Computed values

At the PBEsol+DMFT level, a neutral Cu vacancy (next to 6 Al and 4 Cu) in CoCu5Al4 (C2/m) (30-atom cell) shows a largest long-lived d-shell local moment in the paramagnetic state of 0.713 μB and a largest instantaneous d-shell magnetic moment of 1.516 μB. According to PBEsol+DMFT, CsCoS₂ (cesium cobalt sulfide) (Immm) (-3.6% axial strain in the [001] direction) has a largest long-lived d-shell local moment in the paramagnetic state of 0.688 μB, a largest instantaneous d-shell magnetic moment of 1.671 μB and a QP mass enhancement of 1.651.